Simulation summary

When InNaTe2 (I4/mcm) (element: Na) is calculated with PBEsol, harmonic, at constant volume, the PBEsol harmonic phonon heat capacity CV at 298 K is 97.6 J/(mol K).

We ran PET-OMAD-S (machine-learned potential) on potassium lanthanum sulfide (KLaS2) (R-3m) and found that its lowest zone-center optical phonon frequency (negative if imaginary) is 91.13 cm⁻¹, its average linear CTE at 300 K is 3.763 ppm/°C, its Grüneisen constant γ at 300 K is 0.295, its isobaric heat capacity Cp at T = 300 K is 95.72 J/(mol K) and its third-law entropy at 298.15 K is 149.60 J/(mol K).

When TbTl3 (Pm-3m) is calculated with PBEsol, quasi-harmonic to first order, at constant pressure, with the electrons' part, if any, the molar heat capacity Cp at 300 K using the PBEsol functional is 104.0 J/(mol K).

We ran PET-OMAD-S (machine-learned potential) on ordered RbI0.25Cl0.75 (Pm-3m) and found that its average linear CTE at 300 K is 44.90 ppm/°C, its Grüneisen constant γ at 300 K is 1.807, its isobaric heat capacity Cp at T = 300 K is 52.88 J/(mol K) and its third-law entropy at 298.15 K is 106.36 J/(mol K).

When Br3Li2Na (P-3m1) is calculated with r2SCAN, quasi-harmonic to first order, at constant pressure, the heat capacity at constant pressure at 300 K (r2SCAN) is 159.0 J/(mol K).

When Na2HgGe (Cmcm) (element: Na) is calculated with PET-OMAD, harmonic, at constant volume, on a structure that the potential relaxed and DFT didn't, the harmonic vibrational heat capacity at T = 298 K using a machine-learning force field (MLFF) is 97.2 J/(mol K).

We ran PBEsol, harmonic on B2Nb5P (I4/mcm) and found that its ω_upper/ω_lower for the first phonon band gap (PBEsol, 1 if none) is 1.08, its ZPE (PBEsol) is 57.6 meV/atom and its PBEsol vibrational entropy S_vib at 298 K is 160.8 J/(mol K).

We ran PET-OMAD-S (machine-learned potential) on CaZn5 (P6/mmm) and found that its third-law entropy at 298.15 K is 224.88 J/(mol K).

When La4Bi3 (I-43d) is calculated with a learned potential, quasi-harmonic to first order, at constant pressure, on a structure that the potential relaxed and DFT didn't, the constant-pressure heat capacity at 300 K from a machine-learning potential is 174.3 J/(mol K).

We ran DFT-PBEsol on ordered Hf0.25Zr0.75C (Pm-3m) and found that its average linear CTE at 300 K is 5.426 ppm/°C, its Grüneisen constant γ at 300 K is 1.587, its isobaric heat capacity Cp at T = 300 K is 37.88 J/(mol K) and its third-law entropy at 298.15 K is 34.22 J/(mol K).

When Ba2Cl6Pb (P-62m) is calculated with PET-MAD, harmonic (on a structure that the potential relaxed and DFT didn't), the edge ratio ν_high/ν_low of the lowest-lying vibrational band gap predicted by an ML potential (1 for a gapless spectrum) is 1, the MLIP zero-point energy E_ZPE is 22.0 meV/atom, the harmonic lattice entropy at 298 K from ML force field phonons is 382.5 J/(mol K) and the harmonic vibrational heat capacity at T = 298 K using a machine-learning force field (MLFF) is 217.8 J/(mol K).

When rock-salt niobium(IV) carbide (NbC) (at: L) is calculated with r2SCAN, harmonic, at constant volume, the harmonic heat capacity CV at 298 K (r2SCAN) is 37.0 J/(mol K). Experimentally, NbC (Fm-3m) has a heat capacity of 36.8 J/(mol K) (298 K).